Simulation summary

According to r²SCAN, SnHg2SiAs4 (space group I-42m) has a ΔEf of 0.00 eV/atom.
According to r²SCAN, CuZrSc4 (space group P4/mmm) (remark: metallic, and in good metals electrons carry most of the heat) has an electronic thermal conductivity from the Wiedemann–Franz law at room temperature of 7.8 W/m·K, a K/μ of 1.89, a compressional wave velocity of 5.22 km s⁻¹, a transverse acoustic velocity of 2.91 km s⁻¹, a Debye sound velocity vD of 3.24 km s⁻¹, a characteristic Debye temperature Θ of 343 K and a minimum phonon thermal conductivity of 0.78 W/m·K.
According to r²SCAN, Co5Ni (space group Cm) has a modulus of elasticity in shear of 90.4 GPa, a Young's modulus of 239 GPa, a Poisson ratio (ν) of 0.32, a density of 9.20 g/cm3, a bulk modulus of 225 GPa and a universal elastic anisotropy (AU) of 0.51.
At the WC level, ScCdSbS (space group R3m) (remark: doubtful: the gap is so narrow that the bands may be inverted) shows an orientationally averaged effective hole mass (harmonic average) of 1.251 m_0.
According to r²SCAN, zinc selenide (ZnSe) (space group R3m) has a stiffness matrix element C11 of 108 GPa, a stiffness matrix element C12 of 48.7 GPa, a stiffness matrix element C13 of 37.3 GPa, a stiffness matrix element C33 of 122 GPa, a stiffness matrix element C44 of 25.7 GPa and a stiffness matrix element C14 of -3.5 GPa.
According to r²SCAN, rubidium arsenate (Rb3AsO4) (space group Pnma) has a hull distance of 0.0 meV per atom, a cohesive energy (E_coh) of 3.92 eV/atom and a density of 4.02 g/cm3.
According to r²SCAN, BeCu8 (space group I4/mmm) has a density of 8.59 g/cm3, an energy relative to competing phases of 23 meV per atom, a cohesive energy (E_coh) of 3.89 eV/atom and a density of states at the Fermi energy of 0.28 per eV per atom.
According to r²SCAN+rVV10, C7H9NO3 (space group P212121) has a C 2p PDOS per atom integrated over occupied states of 2.8, an occupied C 2p band center relative to the valence band maximum of -4.64 eV, a H 1s PDOS per atom integrated over occupied states of 0.7, an occupied H 1s band center relative to the valence band maximum of -5.06 eV, an O 2p PDOS per atom integrated over occupied states of 4.4 and an occupied O 2p band center relative to the valence band maximum of -3.50 eV.
According to r²SCAN+rVV10, C12H11N3O2 (space group P-1) has a me* of 6.90 m_0.
At the r²SCAN0 level, Tl2Hg3S4 (space group C2/c) shows a ΔEf of -0.36 eV/atom.
At the r²SCAN level, PdGa2Al (space group Cmcm) shows a ρλ along the worst axis of 17.5 ×10⁻¹⁶ Ω m².
According to r²SCAN, MoBeN2 (space group P6_3mc) has an average Bader charge of Be of 1.72 e, an average Bader charge of Mo of 1.66 e and an average Bader charge of N of -1.69 e.
According to r²SCAN+rVV10, Pt2Ba3 (space group R-3m) has a ρλ along the worst axis of 40.7 ×10⁻¹⁶ Ω m².
At the r²SCAN level, hashemite (barium chromate) shows an electron effective mass me* along the a direction of 6.8 m_0, a conduction-band effective mass along b of 9.9 m_0 and an electron mass parallel to the c-axis of 12 m_0.
At the r²SCAN level, MgCaRb2As2 (space group P-4m2) (on the lattice of Rb2CaMgSb2) shows a lowest optical phonon frequency at Γ (imaginary shown as negative) of 45.75 cm⁻¹.
At the r²SCAN+rVV10 level, Fr4RhO4 (space group C2/m) shows an average Bader charge of Fr of 0.82 e, an average Bader charge of Rh of 1.26 e and an average Bader charge of O of -1.13 e.
At the r²SCAN level, SrBa (space group P6_3/mmc) shows a c-axis resistivity scaling figure of merit (ρ0λ) of 40.91 10⁻¹⁶ Ω m².
According to r²SCAN+rVV10, TiMo2Se3Te3 (space group P3m1) has an average volume per atom of 23.4 Å3/atom.
At the r²SCAN+rVV10 level, a neutral Se vacancy in bulk Janus 3R-molybdenum sulfide selenide (Se-rich) shows an E_f (unrelaxed) of 3.04 eV and a total moment difference (final − initial) of 0.0 μB.
According to r²SCAN+rVV10, SnAgTe3 (space group C2/m) has an average volume per atom of 31.7 Å3/atom.
At the r²SCAN level, GaCu3 (space group Imm2) shows a Vzz(Ga) of 2.76 ×10²¹ V/m², a (Vxx − Vyy)/Vzz at the Ga site of 0.08, a Ga quadrupolar coupling constant CQ (absolute value) of 11.4 MHz and a highest pure quadrupole resonance frequency of gallium of 5.71 MHz.
According to r²SCAN, CrNi12In3 (space group P4/mmm) has an average volume per atom of 12.2 Å3/atom.
According to r²SCAN + SOC, positive charge carriers (holes) in thorium(IV) phosphide (Th3P4) (space group I-43d) (remark: The undoped crystal's own electrons and holes change the coefficient by 10 μV/K or more up to 10¹⁹ per cm³ at 600 K and up to 10²⁰ at 900 K, and the second set's often at heavier doping and lower temperature too. Those values, of which some even have their sign reversed, hang on the gap, and on giving electrons and holes the same relaxation time. r2SCAN usually makes a gap too narrow. HSE06 gives these bands a gap of 0.55 eV) has a S (300 K, doping 1e+18 cm⁻³) of 602 μV K⁻¹, a S (300 K, doping 1e+19 cm⁻³) of 405 μV K⁻¹, a S (300 K, doping 1e+20 cm⁻³) of 220 μV K⁻¹ and a S (300 K, doping 1e+21 cm⁻³) of 84 μV K⁻¹.
At the HSE06 + SOC level, electron transport in Be2Na4K2O5 (space group P4_2/mnm) shows a S (900 K, doping 1e+18 cm⁻³) of -534 μV K⁻¹, a S (900 K, doping 1e+19 cm⁻³) of -338 μV K⁻¹ and a S (900 K, doping 1e+20 cm⁻³) of -157 μV K⁻¹.
According to r²SCAN-L, Ga2Ni3W (space group P4/mmm) has a theoretical VBM–CBM gap of 0.00 eV.
At the G₀W₀@r²SCAN (with r²SCAN's spin-orbit coupling added) level, Cs2Sr2SbAsO6 (space group P21) shows a theoretical smallest direct gap from G0W0 with spin-orbit coupling of 5.89 eV and a theoretical minimum direct gap minus fundamental gap from G0W0 with spin-orbit coupling of 0.09 eV.
At the PBEsol+U level, pyrochlore dysprosium ruthenate shows an ion-clamped dielectric constant of 7.23, an ionic dielectric constant of 12.7, an optical refractive index of 2.69, a birefringence magnitude of 0.000, a below-bandgap Fresnel reflectance of 0.210 and an αe of 20.8 Å³ per formula unit.
According to MACE-MPA-0 (machine-learned potential), Pt2TiLi (space group P4/mmm) (remark: without LO-TO splitting) has a maximum zone-center phonon frequency (no LO-TO splitting) of 467 cm⁻¹.
At the EAM (force field) level, AgPd (space group P4/nmm) (2 + 2 superlattice) shows an average volume per atom of 15.8 Å3/atom.
According to r²SCAN with HSE06 band edges, an O vacancy in orthorhombic scandium tungstate (site 8d at 0.24 0.32 0.49, in the growth that favours it most) has a formation energy E_f of the defect with charge +2 for a Fermi level at the top of the valence band of -4.34 eV, a formation energy E_f of the defect with charge +1 for a Fermi level at the top of the valence band of -0.78 eV, a formation energy E_f of the defect with charge 0 for a Fermi level at the top of the valence band of 2.89 eV, a formation energy E_f of the defect with charge -1 for a Fermi level at the top of the valence band of 8.81 eV and a formation energy E_f of the defect with charge -2 for a Fermi level at the top of the valence band of 15.04 eV.
At the HSE level, Ce3MnAlS7 (space group P63) shows a theoretical minimum direct band gap of 3.11 eV.
According to PET-MAD-S 1.6+D3(BJ) (machine-learned potential), ZnFrI3(010) surface (space group Cmc2_1) (22.1 Å film) has a surface energy σ of 0.17 J m⁻².